{"compound": "KAg2SbBr8", "space_group": "P-1", "method": "r2SCAN+rVV10", "energy above the hull (EAH) [meV atom⁻¹]": 62, "cohesive energy (E_coh) [eV per atom]": 2.50, "density of states at the Fermi energy [per eV per atom]": 0.32, "band-structure Sommerfeld coefficient γ_band [mJ/(mol K²)]": 9.0, "ρ [g cm⁻³]": 4.58, "E_form (SOC) [eV per atom]": -0.666}
{"compound": "CrPd9Sb2", "space_group": "P4/mmm", "method": "r²SCAN", "energy above the hull (EAH) [meV atom⁻¹]": 34, "cohesive energy (E_coh) [eV per atom]": 4.09, "density of states at the Fermi energy [per eV per atom]": 0.53, "band-structure Sommerfeld coefficient γ_band [mJ/(mol K²)]": 14.9, "ρ [g cm⁻³]": 11, "E_form (SOC) [eV per atom]": -0.298}
{"compound": "PrMnO3", "space_group": "Pnma", "method": "r2SCAN+U", "energy above the hull (EAH) [meV atom⁻¹]": 0.0, "density of states at the Fermi energy [per eV per atom]": 0.03, "band-structure Sommerfeld coefficient γ_band [mJ/(mol K²)]": 0.40, "ρ [g cm⁻³]": 6.63, "total moment (4f moments not included) [μB per formula unit]": 4}
{"compound": "ScRuZn", "space_group": "I4mm", "method": "r²SCAN", "energy above the hull (EAH) [meV atom⁻¹]": 65, "cohesive energy (E_coh) [eV per atom]": 4.35, "density of states at the Fermi energy [per eV per atom]": 0.61, "band-structure Sommerfeld coefficient γ_band [mJ/(mol K²)]": 4.32, "ρ [g cm⁻³]": 7.38}
{"compound": "CaPdZn2", "space_group": "Cmcm", "method": "r²SCAN", "energy above the hull (EAH) [meV atom⁻¹]": 24, "cohesive energy (E_coh) [eV per atom]": 2.80, "density of states at the Fermi energy [per eV per atom]": 0.47, "band-structure Sommerfeld coefficient γ_band [mJ/(mol K²)]": 4.44, "ρ [g cm⁻³]": 6.15}
{"compound": "MnAu8", "space_group": "I4/mmm", "method": "r²SCAN", "energy above the hull (EAH) [meV atom⁻¹]": 11, "cohesive energy (E_coh) [eV per atom]": 3.50, "density of states at the Fermi energy [per eV per atom]": 0.33, "band-structure Sommerfeld coefficient γ_band [mJ/(mol K²)]": 7.11, "ρ [g cm⁻³]": 17.37, "E_form (SOC) [eV per atom]": -0.103}
{"compound": "Mn12Ge4N3", "space_group": "P4/m", "method": "r²SCAN", "energy above the hull (EAH) [meV atom⁻¹]": 7, "cohesive energy (E_coh) [eV per atom]": 3.95, "density of states at the Fermi energy [per eV per atom]": 0.52, "band-structure Sommerfeld coefficient γ_band [mJ/(mol K²)]": 23.6, "ρ [g cm⁻³]": 6.55}
{"compound": "Mn2Cu5Au5", "space_group": "C2/m", "method": "r²SCAN", "energy above the hull (EAH) [meV atom⁻¹]": 43, "cohesive energy (E_coh) [eV per atom]": 3.71, "density of states at the Fermi energy [per eV per atom]": 0.32, "band-structure Sommerfeld coefficient γ_band [mJ/(mol K²)]": 9.1, "ρ [g cm⁻³]": 13.32, "E_form (SOC) [eV per atom]": -0.136}
{"compound": "Ti3NiGa2", "space_group": "P4/mmm", "method": "r²SCAN", "energy above the hull (EAH) [meV atom⁻¹]": 72, "cohesive energy (E_coh) [eV per atom]": 4.52, "density of states at the Fermi energy [per eV per atom]": 0.68, "band-structure Sommerfeld coefficient γ_band [mJ/(mol K²)]": 9.54, "ρ [g cm⁻³]": 6.41}
{"compound": "Sr4As", "space_group": "Pm-3m", "method": "r2SCAN+rVV10", "energy above the hull (EAH) [meV atom⁻¹]": 115, "cohesive energy (E_coh) [eV per atom]": 2.74, "density of states at the Fermi energy [per eV per atom]": 0.60, "band-structure Sommerfeld coefficient γ_band [mJ/(mol K²)]": 7.15, "ρ [g cm⁻³]": 3.01}
{"compound": "Ca3PdIn3Ge2", "space_group": "P-62m", "method": "r²SCAN", "energy above the hull (EAH) [meV atom⁻¹]": 0.0, "cohesive energy (E_coh) [eV per atom]": 3.52, "density of states at the Fermi energy [per eV per atom]": 0.25, "band-structure Sommerfeld coefficient γ_band [mJ/(mol K²)]": 5.31, "ρ [g cm⁻³]": 5.75}
{"compound": "LiMnUS4", "space_group": "Imma", "method": "r²SCAN", "energy above the hull (EAH) [meV atom⁻¹]": 26, "cohesive energy (E_coh) [eV per atom]": 4.60, "density of states at the Fermi energy [per eV per atom]": 0.12, "band-structure Sommerfeld coefficient γ_band [mJ/(mol K²)]": 1.96, "ρ [g cm⁻³]": 4.61, "E_form (SOC) [eV per atom]": -1.454}
{"compound": "Ba3Al2Si3", "space_group": "Cmcm", "method": "r²SCAN", "energy above the hull (EAH) [meV atom⁻¹]": 54, "cohesive energy (E_coh) [eV per atom]": 3.84, "density of states at the Fermi energy [per eV per atom]": 0.20, "band-structure Sommerfeld coefficient γ_band [mJ/(mol K²)]": 3.68, "ρ [g cm⁻³]": 4.04}
{"compound": "Sc2PtSi2", "space_group": "Immm", "method": "r²SCAN", "energy above the hull (EAH) [meV atom⁻¹]": 81, "cohesive energy (E_coh) [eV per atom]": 5.65, "density of states at the Fermi energy [per eV per atom]": 0.61, "band-structure Sommerfeld coefficient γ_band [mJ/(mol K²)]": 7.20, "ρ [g cm⁻³]": 6.64, "E_form (SOC) [eV per atom]": -1.037}
{"compound": "Sn4Sb2TeSe", "space_group": "Fmm2", "method": "r2SCAN+rVV10", "energy above the hull (EAH) [meV atom⁻¹]": 37, "cohesive energy (E_coh) [eV per atom]": 3.24, "density of states at the Fermi energy [per eV per atom]": 0.44, "band-structure Sommerfeld coefficient γ_band [mJ/(mol K²)]": 8.40, "ρ [g cm⁻³]": 6.64, "E_form (SOC) [eV per atom]": -0.153}
{"compound": "Cr2Mn3Ga", "space_group": "P4/mmm", "method": "r²SCAN", "energy above the hull (EAH) [meV atom⁻¹]": 57, "cohesive energy (E_coh) [eV per atom]": 3.31, "density of states at the Fermi energy [per eV per atom]": 0.63, "band-structure Sommerfeld coefficient γ_band [mJ/(mol K²)]": 8.94, "ρ [g cm⁻³]": 6.52}
{"compound": "TmPt2Si2", "space_group": "I4/mmm", "method": "r²SCAN", "remark": "4f levels left out", "energy above the hull (EAH) [meV atom⁻¹]": 65, "density of states at the Fermi energy [per eV per atom]": 0.52, "band-structure Sommerfeld coefficient γ_band [mJ/(mol K²)]": 6.15, "ρ [g cm⁻³]": 12.17, "E_form (SOC) [eV per atom]": -1.043}
{"compound": "MnRhCuSn", "space_group": "F-43m", "method": "r²SCAN", "energy above the hull (EAH) [meV atom⁻¹]": 63, "cohesive energy (E_coh) [eV per atom]": 4.23, "density of states at the Fermi energy [per eV per atom]": 0.43, "band-structure Sommerfeld coefficient γ_band [mJ/(mol K²)]": 4.08, "ρ [g cm⁻³]": 9.34, "E_form (SOC) [eV per atom]": -0.266}
{"compound": "YPt7Sn2P2", "space_group": "I4/mmm", "method": "r²SCAN", "energy above the hull (EAH) [meV atom⁻¹]": 70, "cohesive energy (E_coh) [eV per atom]": 5.49, "density of states at the Fermi energy [per eV per atom]": 0.30, "band-structure Sommerfeld coefficient γ_band [mJ/(mol K²)]": 8.5, "ρ [g cm⁻³]": 12.72, "E_form (SOC) [eV per atom]": -0.689}
{"compound": "Ti6MnRh5", "space_group": "Cmmm", "method": "r²SCAN", "energy above the hull (EAH) [meV atom⁻¹]": 38, "cohesive energy (E_coh) [eV per atom]": 5.58, "density of states at the Fermi energy [per eV per atom]": 0.99, "band-structure Sommerfeld coefficient γ_band [mJ/(mol K²)]": 28.0, "ρ [g cm⁻³]": 8.21}
{"compound": "CaPt3Ge2", "space_group": "C2/m", "method": "r²SCAN", "energy above the hull (EAH) [meV atom⁻¹]": 0.0, "cohesive energy (E_coh) [eV per atom]": 5.28, "density of states at the Fermi energy [per eV per atom]": 0.34, "band-structure Sommerfeld coefficient γ_band [mJ/(mol K²)]": 4.74, "ρ [g cm⁻³]": 11.99, "E_form (SOC) [eV per atom]": -0.770}
{"compound": "YRhCuSi2", "space_group": "I-4m2", "method": "r²SCAN", "energy above the hull (EAH) [meV atom⁻¹]": 60, "cohesive energy (E_coh) [eV per atom]": 5.41, "density of states at the Fermi energy [per eV per atom]": 0.60, "band-structure Sommerfeld coefficient γ_band [mJ/(mol K²)]": 7.05, "ρ [g cm⁻³]": 6.47}
{"compound": "RhPt2Au", "space_group": "P4mm", "method": "r²SCAN", "energy above the hull (EAH) [meV atom⁻¹]": 71, "cohesive energy (E_coh) [eV per atom]": 5.01, "density of states at the Fermi energy [per eV per atom]": 0.85, "band-structure Sommerfeld coefficient γ_band [mJ/(mol K²)]": 7.96, "ρ [g cm⁻³]": 18.43, "E_form (SOC) [eV per atom]": 0.043}
{"compound": "Na2CuRhO4", "space_group": "P2/m", "method": "r²SCAN", "energy above the hull (EAH) [meV atom⁻¹]": 0.0, "cohesive energy (E_coh) [eV per atom]": 4.11, "density of states at the Fermi energy [per eV per atom]": 0.06, "band-structure Sommerfeld coefficient γ_band [mJ/(mol K²)]": 1.20, "ρ [g cm⁻³]": 5.51}